DFT results

At the PBEsol+SOC level, Ba1 Cu1 O6 S1 (P312) shows a net spin moment of 0.1 μB per atom.
According to DFT-r2SCAN, the (10$\bar{1}$) facet of O6 Sr2 Ta1 Y1 (P2$_1$/c) (top layer O, then O and O, from the bulk band edges) has a surface electron affinity χ of 1.7 eV.
At the r²SCAN+U level, Co1 Mn1 O6 Sc2 (P2$_1$/c) shows a 2p-projected electron count per O site in the occupied bands of 5.0 and a barycentre of the filled part of the O 2p band referenced to the valence band edge E$_v$ of -3.29 eV.
At the DFT-r2SCAN level, BaTa2O6 (Pbam) (at 600 K) shows a median v$_g$ (heat carriers, lowest-κ direction) of 1.7 km/s and a median phonon lifetime (heat-carrying modes, minimum-κ direction) of 3.1 ps.
At the TASK level, Mo1 Ru3 (Pmm2) (+2% uniaxial strain along [010], other dimensions held) shows a near-Fermi-level density of states (DOS, window half-width ≈ 0.2 eV) of 0.874 states/eV per atom and an average Fermi velocity of 4.911 10⁵ m/s.
According to DFT-r2SCAN, Mn2 O7 Os2 (I4$_1$22) has a shear modulus of 87 GPa and a modulus of elasticity in tension of 218 GPa.
At the DFT-r2SCAN level, the 3d core orbital of selenium in monoclinic PdSe$_2$ (reference: 2H-NbSe2, in space group 194) shows an E$_B$ referred to the valence-band maximum (VBM) of 54.08 eV, a core-level shift of 0.98 eV, an initial-state CLS of 1.07 eV and a screening contribution to the core-level shift of -0.09 eV.
According to r²SCAN with spin–orbit coupling, Sc2 Te3 (Fddd) (remark: The undoped crystal's own electrons and holes change the coefficient by 10 μV/K or more up to 10¹⁹ per cm³ at 300 K, up to 10²⁰ at 600 K and up to 10²⁰ at 900 K, and the second set's often at heavier doping and lower temperature too. Those values, of which some even have their sign reversed, hang on the overlap, and on giving electrons and holes the same relaxation time. r2SCAN can close a real gap. HSE06 gives these bands a gap of 0.26 eV) has a Seebeck coefficient S (undoped, DOS scattering, 300 K) of 73 uV/K, a Seebeck coefficient S (undoped, DOS scattering, 600 K) of 66 uV/K and a Seebeck coefficient S (undoped, DOS scattering, 900 K) of 60 uV/K.
According to vdW-DF2, Mo1 O2 (Fm$\bar{3}$m) has a maximum atom-resolved spin moment of 1.687 Bohr magnetons.
At the DFT-r2SCAN level, Ba1 Ga2 Zn2 (P4/nmm) shows an Im ε$_{inter}$ at ħω = 0.5 eV of 30, an Im ε$_{inter}$ at ħω = 0.75 eV of 21, an Im ε$_{inter}$ at ħω = 1 eV of 23, an Im ε$_{inter}$ at ħω = 1.25 eV of 26, an Im ε$_{inter}$ at ħω = 1.5 eV of 19 and an Im ε$_{inter}$ at ħω = 2 eV of 15.
According to DFT-r2SCAN, Au3 Si1 (Pmmn) has an absorption cross section per unit volume of a small sphere in water from 400 to 700 nm of 16 μm²/μm³ and an absorption cross section per unit volume of a small sphere in water from 700 to 1350 nm of 3.0 μm²/μm³.
At the DFT-r2SCAN level, Ca3 In1 P3 (Pnma) shows an ε$_{inf}$ of 8.25, an ionic dielectric constant ε$_{ion}$ of 9.68, a real part of the refractive index of 2.87, a birefringence magnitude of 0.056, a reflectance R (hν < E$_g$) of 0.234 and an electronic contribution to the polarizability of 28.5 Å³ per formula unit.